Calculated properties

PBEsol run on Ca₄OS₃ [Pmn2₁, no. 31], applied [100]–[010] shear of +1.2% finished: lowest q = 0 optical phonon frequency ν_opt (minus sign if imaginary) = 41.72 1/cm